Crystal; Space group; Case; Theory; Remark; Result; experimental value
CuNbWO6 (copper niobium tungsten oxide); R3, rhombohedral; -; HSE06 hybrid DFT; -; net spin moment 0.00 μ_B/atom; -
PdIr3Se8; C2/m; -; r²SCAN+rVV10; -; formation energy from the elements -0.34 eV per atom; -
AgInO8S2; C2/m, monoclinic; C_O center, site 4i at 0.25 0 0.44; r²SCAN with HSE06 band edges; -; "number of unpaired electrons in the +2 charge state 0.00; number of unpaired electrons in the +1 charge state 1; number of unpaired electrons in the 0 charge state 0.00; number of unpaired electrons in the -1 charge state 1; number of unpaired electrons in the -2 charge state 0.00"; -
La2CuZn2 intermetallic; C2/m, monoclinic; -; r2SCAN meta-GGA; -; "5d-projected electron count per La site in the occupied bands 2.6; occupied La 5d band centre relative to EF -1.69 eV; 4f-projected electron count per La site in the occupied bands 0.2; occupied La 4f band centre relative to EF -1.24 eV; 3d-projected electron count per Cu site in the occupied bands 9.7; occupied Cu 3d band centre relative to EF -3.13 eV"; -
Zr4Mn intermetallic; I4/m, tetragonal; -; MACE-MPA-0 (machine-learned potential); -; "C44 17.38 GPa; ν (Hill average) 0.384; polycrystalline P-wave velocity 4.283 km/s; aggregate shear-wave velocity VS 1.860 km/s; Debye temperature ΘD from the average sound velocity 228.7 K"; -
B-tantalum(V) oxide; -; -; DFT (PBEsol); -; "calculated density 8.76 g/cm³; energy relative to competing phases -92 meV/atom"; Ta2O5 (tetragonal (high)): density = 8.5 g/cm³
V5Fe4Zn; P4/mmm; -; r2SCAN meta-GGA; -; maximum sphere-projected spin moment 2.59 μB; -
Mn2Fe2Co3 intermetallic; R3m, rhombohedral; -; r2SCAN meta-GGA; doubtful; atomic volume 12.4 Å³ per atom; -
Ca3CoO6 (calcium cobalt oxide); C2/m, monoclinic; -; r2SCAN meta-GGA; -; formation energy from the elements -2.15 eV per atom; -
Ta3Mo3B4 (tantalum molybdenum boride); Amm2, orthorhombic; -; r2SCAN meta-GGA; -; "5d-projected electron count per Ta site in the occupied bands 3.8; occupied Ta 5d band centre relative to EF -3.63 eV; 4d-projected electron count per Mo site in the occupied bands 5.1; occupied Mo 4d band centre relative to EF -3.31 eV; 2p-projected electron count per B site in the occupied bands 2.6; occupied B 2p band centre relative to EF -4.38 eV"; -
La2CuZn4Si3 (lanthanum copper zinc silicide); P-4m2, tetragonal; -; r2SCAN meta-GGA; -; "unscreened Drude plasma energy 2.88 eV; minimum Drude plasma frequency over polarization directions 1.65 eV; lowest plasmon excitation energy 14.20 eV; solar-weighted absorptance of an optically thick sample 45 %; fraction of daylight transmitted by a 10-nm-thick film 19 %; energy width ΔE of the hyperbolic window 0.00 eV"; -
SrBi2O6 (strontium bismuth oxide); P63/mcm, hexagonal; -; r2SCAN meta-GGA; -; "electron polaron coupling constant α 1.77; binding energy of the electron polaron 92 meV; electron effective mass including polaronic renormalisation 0.62 m₀; hole Fröhlich coupling constant 3.74; E_bind of the hole polaron 205 meV; effective mass of the hole polaron 5.6 m₀"; -